crystal  symmetry  functional  unit cell volume [Å³]  number of atoms in the cell
Ni₄VSi₃  P4/mmm  DFT-PBEsol  88.69  8